- CaSrHfTiO6 (#216): DFT-PBE conventional cell volume (40 atoms) 518.0 Å³
- WMo2Co (#166): PET-OMat-S (machine-learned potential) volume of the unit cell (hexagonal axes) 177.7 Å³, number of atoms in the cell 12